Calculated properties

| crystal | symmetry | method | result |
|---|---|---|---|
| C6H4N8O3 | C2/c, No. 15 | r2SCAN+rVV10 | distance between the nearest hydrogen and nitrogen atoms 1.01 angstrom; distance between the nearest carbon and nitrogen atoms 1.31 angstrom; distance between the nearest oxygen and nitrogen atoms 1.35 angstrom |
| PuCs2Br4Cl2 | C2/m, No. 12 | r2SCAN+rVV10 | distance between the nearest plutonium and chlorine atoms 2.59 angstrom; distance between the nearest plutonium and bromine atoms 2.75 angstrom; distance between the nearest cesium and bromine atoms 3.74 angstrom |
| La6SiAs2Se3 | C2/m, No. 12 | r2SCAN+rVV10 | distance between the nearest lanthanum and silicon atoms 3.01 angstrom; distance between the nearest lanthanum and arsenic atoms 3.03 angstrom; distance between the nearest lanthanum and selenium atoms 3.10 angstrom |
| vanadium osmium silicide V2Os3Si2 | R3m, No. 160 | r2SCAN | distance between the nearest vanadium and osmium atoms 2.41 angstrom; distance between the nearest osmium and silicon atoms 2.44 angstrom |
| intermetallic Ba3Rh2 | R-3, No. 148 | r2SCAN | shortest Rh–Rh distance 2.76 angstrom; distance between the nearest barium and rhodium atoms 3.03 angstrom |
| intermetallic LaRhAgGa2 | P4/nmm, No. 129 | r2SCAN | distance between the nearest rhodium and gallium atoms 2.48 angstrom; distance between the nearest silver and gallium atoms 2.61 angstrom; distance between the nearest lanthanum and rhodium atoms 3.29 angstrom |
| Ba2AsF7 | C2/c, No. 15 | r2SCAN | distance between the nearest arsenic and fluorine atoms 1.81 angstrom; distance between the nearest barium and fluorine atoms 2.58 angstrom |
| FrNaPo | P4/nmm | r2SCAN+rVV10 | distance between the nearest sodium and polonium atoms 3.23 angstrom; distance between the nearest francium and polonium atoms 4.02 angstrom |
| lanthanum manganese carbide LaMnC2 | Cc, No. 9 | r2SCAN | shortest C–C distance 1.40 angstrom; distance between the nearest manganese and carbon atoms 2.00 angstrom; distance between the nearest lanthanum and carbon atoms 2.75 angstrom |
| CdRbAsO4 | R-3, No. 148 | r2SCAN | distance between the nearest arsenic and oxygen atoms 1.67 angstrom; distance between the nearest cadmium and oxygen atoms 2.27 angstrom; distance between the nearest rubidium and oxygen atoms 2.80 angstrom |
| CsSeF6 | R-3m, No. 166 | r2SCAN | distance between the nearest selenium and fluorine atoms 1.83 angstrom; distance between the nearest cesium and fluorine atoms 3.12 angstrom |
| strontium europium palladium oxide SrEu2PdO5 | P4/mbm, No. 127 | r2SCAN | distance between the nearest palladium and oxygen atoms 1.98 angstrom; distance between the nearest europium and oxygen atoms 2.24 angstrom; distance between the nearest strontium and oxygen atoms 2.90 angstrom |